First-principles data

According to ensemble Monte Carlo (on r2SCAN's valleys corrected by HSE06), MgSiN2 (Pmc21) (bands: hse06, direction: fastest, kelvin: 600, field: 100, length: 50) has a maximum drift velocity of electrons at 600 K of 1.94 10⁷ cm/s, a field at which electrons reach 90% of their maximum velocity at 600 K of 340 kV/cm, a fall of the electrons' velocity between the field of its maximum and twice that field at 600 K of 16 %, a drift velocity of electrons at 100 kV/cm and 600 K of 0.84 10⁷ cm/s, a mean energy of electrons at 100 kV/cm and 600 K of 0.093 eV and a mean velocity of electrons over their first 50 nm at 100 kV/cm and 600 K of 0.79 10⁷ cm/s.